| Formula | Symmetry | Theory | Spin-splitting energy ΔE (VB) [meV] | Valence-band spin-splitting coefficient α [eV Å] | Conduction-band spin splitting [meV] | Coefficient α of the linear-in-k spin splitting in the conduction band [eV Å] |
|---|---|---|---|---|---|---|
| RbSnH | No. 11 | r2SCAN with spin–orbit coupling | 0.00 | 0.00 | 0.00 | 0.00 |
| C15H11IO2S | No. 2 | r2SCAN with spin–orbit coupling | 0.00 | 0.00 | 0.00 | 0.00 |
| NaLi3Zr2S6 | No. 12 | r2SCAN with spin–orbit coupling | 0.00 | 0.00 | 0.00 | 0.00 |
| Ca2WN3 | No. 2 | r2SCAN with spin–orbit coupling | 0.00 | 0.00 | 0.00 | 0.00 |